Simulation summary

At the N12 level, CuP3O8 (C2/m) shows a cell volume per atom of 13 A^3/atom. At the r²SCAN+U level, the Co₂(TeO₃)F₂(010) surface (Pnma, #62) (terminated by F over Co) shows a computed energy gap at the surface of 3.51 eV. At the r²SCAN level, AlThSbO6 (P312) shows an energy spacing of the two uppermost valence bands of 0.13 eV. At the r²SCAN level, ZnNi(CN)₄ (zinc tetracyanonickelate(II)) (P4₂/mcm, #132) shows an electron Fröhlich coupling constant of 2.49, a polaron binding energy for electrons of 95 meV, an electron polaron effective mass of 3.6 mₑ and a ⟨ħω_LO⟩ of 37 meV. According to r²SCAN shifted to the HSE06 gap, LaCuO₃ (P2₁/c, #14) has a computed absorption onset energy minus bandgap of 0.02 eV, a photon energy hν at the 10 per micron onset of direct absorption of 2.83 eV, a direct-transition absorption coefficient α(589 nm) of 0.00 per μm and a theoretical maximum power conversion efficiency of a 0.5 μm thick solar cell from direct absorption of 8.6 %. According to r²SCAN+rVV10, the AlN (112̄0) [P6₃mc]/MoO₂ (100) [P4₂/mnm] interface (remark: this method missed its lab check) has an out-of-plane electronic dielectric constant of the film of 4.20. According to r²SCAN, WMoSi₄ (C2/m, #12) has a R(450 nm) of 52 %, a R(550 nm) of 46 %, a R(633 nm) of 44 % and a R(650 nm) of 44 %. According to r²SCAN+rVV10, the In₃BiTe(001) surface (P2₁/m, #11) (terminated by In over Te) has a vacuum work function of 4.2 eV. According to r²SCAN+U, Na₂Ti₃Cl₈ (C2/m, #12) (at 300 K) has a Λ_median of heat-carrying phonons of 14 nm, a median group speed of heat-conducting phonon modes of 2.1 km/s and a median relaxation time τ of the heat carriers of 5.8 ps. According to r²SCAN, ZrMn (Fd3̄m, #227) has a Drude plasma frequency of 1.06 eV, an RMS Fermi velocity of 1.07 ×10⁵ m/s, a ρλ of 51.9 ×10⁻¹⁶ Ω m² and a charge-current spin polarization Pj of 19 %. According to HSE06, ZnWO4 (P2/c) (+2% uniaxial strain along [001]) has a computed minimum direct band gap of 4.464 eV, an E_strained − E_unstrained of 2.887 meV/atom and a uniaxial stress (tension positive) of 4.157 GPa. At the r²SCAN shifted to the HSE06 gap level, Ca₅Ge₃O₁₁ (P1̄, #2) shows a long-wavelength refractive index of 1.75, an electronic contribution to the dielectric constant of 3.05, a n at 589 nm of 1.77, a long-wavelength Δn of 0.023, a birefringence at 589 nm of 0.024 and a νd of 49. According to r²SCAN+rVV10, Mg₂In₂Se₅ (P3̄m1, #164) has a shear modulus of 17.6 GPa, an E-modulus of 45.6 GPa, a transverse contraction ratio of 0.30, a crystallographic density Dx of 4.86 g/cc, a bulk modulus of 36.4 GPa and a universal anisotropy index A^U of 1.1. According to r²SCAN, NbCoNiPt (Pmmm) has a stiffness matrix element C44 of 113 GPa, a stiffness matrix element C55 of 144 GPa and a stiffness matrix element C66 of 152 GPa. At the r²SCAN+rVV10 shifted to the HSE06 gap level, FeCH₃PO₃·H₂O (P2₁, #4) shows a refractive index at 589 nm for light polarized nearly perpendicular to the ab plane of 1.56, an index of refraction at 8° to the a-axis for a wavelength of 589 nm of 1.58 and an index of refraction for b-polarized light (589 nm) of 1.59. According to r²SCAN, the FeIr₄(120) surface (I4/m, #87) has a vacuum work function of 4.9 eV. According to r²SCAN, Ag₂AuAl (P4/nmm, #129) has a Bader volume averaged over Ag sites of 17.4 Å3, a Bader volume averaged over Au sites of 24.7 Å3 and a Bader volume averaged over Al sites of 7.2 Å3. At the r²SCAN+rVV10 level, In4Se3 (Pnnm) shows a per-atom electron population of the occupied In(5s) states of 1.3, a centre of gravity of the occupied In 5s states with respect to the top of the valence band of -4.77 eV, a per-atom electron population of the occupied In(5p) states of 1.5, a per-atom electron population of the occupied Se(4p) states of 4.5 and a centre of gravity of the occupied Se 4p states with respect to the top of the valence band of -3.01 eV. At the HSE06 level, F substituting for O (F_O) in bixbyite yttria shows a total magnetic moment in charge state +1 of 0 Bohr magnetons and a total magnetic moment in charge state -1 of 0 Bohr magnetons. According to HSE06, D022 zirconium trialuminide has a DOS near EF (about ±0.2 eV) of 0.252 states/eV per atom and a mean Fermi velocity ⟨vF⟩ of 8.184 10⁵ m/s. At the r²SCAN+rVV10 level, VSbF₁₀ (P1̄, #2) shows a per-atom electron population of the occupied V(3d) states of 2.6, a centre of gravity of the occupied V 3d states with respect to the top of the valence band of -3.98 eV, a per-atom electron population of the occupied Sb(5s) states of 0.6, a centre of gravity of the occupied Sb 5s states with respect to the top of the valence band of -6.79 eV, a per-atom electron population of the occupied Sb(5p) states of 0.8 and a centre of gravity of the occupied Sb 5p states with respect to the top of the valence band of -3.36 eV. According to r²SCAN+rVV10, C₇₈H₂₂ glass (2.332 g/cc) (remark: a learned potential made the glass; this method failed its lab check; its conductivities tend to be low) has an AF thermal conductivity at 300 K of 1.55 W/m·K and a thermal diffusivity (300 K) of 0.832 mm²/s. At the r²SCAN + spin-orbit coupling level, CB electrons in anti-Ruddlesden-Popper Sr₄Sb₂O shows a S at carrier concentration 1e+18 cm⁻³ and T = 900 K of -495 μV K⁻¹, a S at carrier concentration 1e+19 cm⁻³ and T = 900 K of -302 μV K⁻¹ and a S at carrier concentration 1e+20 cm⁻³ and T = 900 K of -136 μV K⁻¹. According to r²SCAN+rVV10 with HSE06 band edges, P63/mmc InGaO3(0001) on R-3m CaCN2(11-20) has a barrier height for holes going from InGaO₃ to CaCN₂ of -1.12 eV and a barrier height for electrons going from CaCN₂ to InGaO₃ of -2.68 eV. According to r²SCAN, Sc₅Sn₃ (I4/mcm, #140) has a Sc-3d N(EF) per eV per Sc atom of 0.72, a Sn-5s N(EF) per eV per Sn atom of 0.005 and a Sn-5p N(EF) per eV per Sn atom of 0.066. At the HSE06 level, Bi3O2(PO4)2 (P-1) shows a magnitude of the largest O magnetic moment within atomic spheres of 0.35 Bohr magnetons. At the r²SCAN with HSE06 band edges level, Ni substituting for Sn (Ni_Sn) in Ca₂SnO₄ (calcium orthostannate) (Pbam, #55) (remark: further charges may be stable) shows a trap level Et − Ev (−2/−1) of 3.18 eV and a trap depth Ec − Et (−2/−1) of 1.31 eV. According to HSE06, Al on Zr's site next to Sc on Hf's site in HfZrO4 (Pc) (an ordered alloy) (remark: Al_Zr–Sc_Hf can rearrange into a lower defect) has a total magnetic moment in charge state -2 of 0 Bohr magnetons. According to GGA-PBEsol, La substituting for Ba (La_Ba) in BaO (barium monoxide) (P4₂/mnm, #136) (1 in 16) has a computed largest Eg near the Fermi energy of 1.415 eV and a computed energy gap between occupied and unoccupied states of 0.000 eV. As measured, undoped BaO (Fm-3m) has a band gap of 4.2 eV (single crystal). According to r²SCAN+U, Fe(SeO₄)Cl (P4/nmm, #129) has an energy above hull (E_hull) of 20 meV/atom and a crystallographic density Dx of 3.74 g/cc. At the r²SCAN level, Li₂PtGa (F4̄3m, #216) shows a root-mean-square displacement of Li along one axis at 298 K of 0.121 Å, a root-mean-square displacement of Pt along one axis at 298 K of 0.090 Å and a root-mean-square displacement of Ga along one axis at 298 K of 0.093 Å. According to r²SCAN, BaMg2IrZn (P4/mmm) has a Ba-5d N(EF) per eV per Ba atom of 1.00, an Ir-5d N(EF) per eV per Ir atom of 0.21 and a Zn-3d N(EF) per eV per Zn atom of 0.011.